Computed values

We ran DFT (r2SCAN) on Ta3Pt4C (space group Ama2) and found that its unit cell volume (Z = 20) is 2392 Å³.
When tetragonal Ca2CdIn (space group P4/mmm, tetragonal) is calculated with DFT-PBEsol, the unit cell volume (Z = 1) is 108.0 Å³.
When tetragonal CuAgZnSiSe4 (space group I-4, tetragonal) is calculated with hybrid DFT (HSE06), the unit cell volume (Z = 2) is 367.0 Å³.
We ran PET-OMat-S (machine-learned potential) on tetragonal Si2GeC (space group P-4m2, tetragonal) and found that its unit cell volume (4 atoms) is 61.38 Å³ and its volume per atom is 15.34 Å³.
We ran DFT-PBEsol on alpha-dimagnesium tricarbide and found that its unit cell volume is 124.9 Å³ and its number of formula units Z is 2.
When tetragonal TaCu3 (space group P4/mmm, tetragonal) is calculated with PET-OMAD-S (machine-learned potential), the unit cell volume (Z = 1) is 51.83 Å³.
We ran DFT (r2SCAN) on Ce3Ru4Sn13 (space group Pm-3n) and found that its unit cell volume is 932.8 Å³ and its number of formula units Z is 2.
When tetragonal CsRbNa2SeTe (space group P4mm, tetragonal) is calculated with PET-MAD-S 1.6 (machine-learned potential), the unit cell volume (6 atoms) is 212.0 Å³ and the volume per atom is 35.33 Å³.